First-principles data

SrGaGe (P6$_{3}$/mmc, hexagonal)
functional: r2SCAN
r2SCAN work of adhesion to Mg(0001): 1.01 J/m2
wetting ratio W$_{ad}$/2γ with Mg(0001) (r²SCAN): 0.825

Zr$_{3}$BeB$_{5}$ (Amm2, orthorhombic), partner: Mg(0001)
functional: r2SCAN
r2SCAN work of adhesion to Mg(0001): 1.95 J/m2
wetting ratio W$_{ad}$/2γ with Mg(0001) (r²SCAN): 1.60